DFT results

According to hybrid DFT (HSE06), the (10-11) surface plane of willemite-type Zn2GeO4 (outermost layer O (out of ZnO), subsurface Zn, Zn, O, Ge, 2 O and O, from the bulk band edges) has a surface electron affinity of 4.70 eV.
According to hybrid DFT (HSE06), the (001) surface plane of SrCu2(BO3)2 in I4/mcm (outermost layer a half layer of Sr, subsurface Cu2B2O6, from the bulk band edges) has a surface electron affinity of 0.42 eV.
At the DFT (r2SCAN) level, the (111) surface plane of Ra2Sn in Fm-3m (9.8 Å slab) shows a surface electron affinity of 1.91 eV.
According to hybrid DFT (HSE06), the (010) surface plane of CuInTeS in Cc (outermost layer Cu, subsurface S, from the bulk band edges) has a surface electron affinity of 4.47 eV.